[HSE03] MnFe2Pt3 (P4/mmm) (remark: not the ground state): magnetic moment = 2.1 μB/atom
[r2SCAN] Ba2Pt6CuSi (R-3m): shear modulus = 36.0 GPa, Young's modulus = 98.2 GPa, Poisson ratio = 0.37, density = 12.3 g/cm³, hydrostatic bulk modulus = 122 GPa, universal anisotropy index = 0.54